First-principles data

DFT-r2SCAN predicts that a pair made of vanadium at the Si position and B at the Si position in 4H-silicon carbide has a lowest total energy found for defects 4.36 Å apart minus that of the nearest pair in the 0 charge state of 0.19 eV.

DFT-r2SCAN predicts that Nb on Mo's site next to Se on S's site in 2H-MoS2 (space group P63/mmc) has a lowest total energy found for defects 3.98 Å apart minus that of the nearest pair in the -1 charge state of -0.04 eV, a lowest total energy found for defects 4.61 Å apart minus that of the nearest pair in the -1 charge state of -0.06 eV and a lowest total energy found for defects 5.08 Å apart minus that of the nearest pair in the -1 charge state of -0.03 eV.

DFT-r2SCAN gives a Si–Mg defect pair (Si_Al–Mg_Al) in α-aluminum oxide a lowest total energy found for defects 3.85 Å apart minus that of the nearest pair in the 0 charge state of 0.23 eV.

DFT-r2SCAN predicts that a Bi–As defect pair (Bi_Ge–As_Ge) in diamond-cubic germanium has a lowest total energy found for defects 4.01 Å apart minus that of the nearest pair in the +2 charge state of -0.10 eV, a lowest total energy found for defects 4.71 Å apart minus that of the nearest pair in the +2 charge state of -0.12 eV and a lowest total energy found for defects 5.68 Å apart minus that of the nearest pair in the +2 charge state of -0.16 eV.

DFT-r2SCAN gives a Sb-vacancy complex (Va_Si–Sb_Si) in diamond cubic silicon (space group Fd3̄m) a lowest total energy found for defects 3.85 Å apart minus that of the nearest pair in the +1 charge state of 0.88 eV, a lowest total energy found for defects 4.52 Å apart minus that of the nearest pair in the +1 charge state of 0.90 eV and a lowest total energy found for defects 5.45 Å apart minus that of the nearest pair in the +1 charge state of 0.95 eV.

DFT-r2SCAN gives a Mg–Li defect pair (Mg_Zn–Li_Zn) in InGaZnO₄ (IGZO) (space group P2/m) (alloy in an ordered configuration) a lowest total energy found for defects 4.61 Å apart minus that of the nearest pair in the -1 charge state of 0.02 eV and a lowest total energy found for defects 4.68 Å apart minus that of the nearest pair in the -1 charge state of 0.03 eV.

DFT-r2SCAN gives a Te–Sn defect pair (Te_As–Sn_In) in CuAu-I ordered In₀.₅Ga₀.₅As (alloy in an ordered configuration) a lowest total energy found for defects 4.8 Å apart minus that of the nearest pair in the +2 charge state of -0.21 eV and a lowest total energy found for defects 4.91 Å apart minus that of the nearest pair in the +2 charge state of -0.21 eV.

DFT-r2SCAN predicts that a Si–Si defect pair (Si_As–Si_As) in cubic boron arsenide has a lowest total energy found for defects 4.78 Å apart minus that of the nearest pair in the -2 charge state of -0.14 eV.

DFT-r2SCAN predicts that a La–La defect pair (La_Hf–La_Hf) in monoclinic hafnia (space group P2₁/c) has a lowest total energy found for defects 4.54 Å apart minus that of the nearest pair in the -2 charge state of 0.03 eV.

DFT-r2SCAN predicts that a P–Ag defect pair (P_Te–Ag_Cd) in cubic cadmium telluride has a lowest total energy found for defects 5.44 Å apart minus that of the nearest pair in the -2 charge state of -0.25 eV.